{"formula": "Ba2MgO6Rh", "sg": "Fm-3m", "xc": "hybrid DFT (HSE06)", "remark": "not the ground state; doubtful", "calculated band gap E_g [eV]": 0.59}
{"formula": "Ac2Cs3NpSe6", "sg": "C2/m", "xc": "r2SCAN+rVV10", "calculated band gap E_g [eV]": 1.32}
{"formula": "FrNbTe3", "sg": "P6_3mc", "xc": "hybrid DFT (HSE06)", "calculated band gap E_g [eV]": 0.00}
{"formula": "Al2N4SnZn", "sg": "I-42m", "xc": "BEEF-vdW", "calculated band gap E_g [eV]": 1.58}